First-principles data

Hf1 In3 Se8 Y3 [#166], absolute temperature 300 K / r2SCAN+rVV10 / frequency below which heat is carried (50%): 33 cm-1 / frequency below which heat is carried (90%): 165 cm-1
gallium monosulfide [#187], absolute temperature 600 K / r2SCAN+rVV10 / frequency below which heat is carried (50%): 70 cm-1 / frequency below which heat is carried (90%): 131 cm-1
Ni4 O9 Ta2 [#165], absolute temperature 300 K / r2SCAN+U / frequency below which heat is carried (50%): 59 cm-1 / frequency below which heat is carried (90%): 121 cm-1
delafossite LaCuO2 [R-3m], at 600 K / r²SCAN / frequency below which heat is carried (50%): 38 cm-1 / frequency below which heat is carried (90%): 114 cm-1
Be2 Mg1 Te3 [#9], absolute temperature 300 K / r2SCAN+rVV10 / frequency below which heat is carried (50%): 47 cm-1 / frequency below which heat is carried (90%): 105 cm-1
α-V3S, absolute temperature 600 K / r²SCAN / frequency below which heat is carried (50%): 80 cm-1 / frequency below which heat is carried (90%): 180 cm-1
Cu2 S1 Se3 Si1 Zn1 [#8], absolute temperature 600 K / r²SCAN / frequency below which heat is carried (50%): 31 cm-1 / frequency below which heat is carried (90%): 61 cm-1
BaCaMn2O5 [P4/mmm], at 600 K / r2SCAN+U / frequency below which heat is carried (50%): 99 cm-1 / frequency below which heat is carried (90%): 299 cm-1
F2 La2 O1 Se1 [#166], absolute temperature 600 K / r²SCAN / frequency below which heat is carried (50%): 63 cm-1 / frequency below which heat is carried (90%): 138 cm-1
albite (NaAlSi3O8), absolute temperature 300 K / r²SCAN / frequency below which heat is carried (90%): 555 cm-1
Mn2TeS6 [C2/m], at 300 K / r2SCAN+rVV10 / frequency below which heat is carried (50%): 58 cm-1 / frequency below which heat is carried (90%): 139 cm-1
Mn1 Se4 Zn3 [#215], absolute temperature 600 K / r²SCAN / frequency below which heat is carried (50%): 40 cm-1 / frequency below which heat is carried (90%): 98 cm-1
BaUTe4 [C2/m], at 600 K / r2SCAN+rVV10 / frequency below which heat is carried (50%): 33 cm-1 / frequency below which heat is carried (90%): 87 cm-1
HfV2F8 [C2/m], at 600 K / r2SCAN+U / frequency below which heat is carried (50%): 52 cm-1 / frequency below which heat is carried (90%): 189 cm-1
K2NiF4-type Sr2MnO4, absolute temperature 600 K / r2SCAN+U / frequency below which heat is carried (50%): 88 cm-1 / frequency below which heat is carried (90%): 377 cm-1
Nb2 O6 Pd1 [#15], absolute temperature 600 K / r²SCAN / frequency below which heat is carried (50%): 65 cm-1 / frequency below which heat is carried (90%): 269 cm-1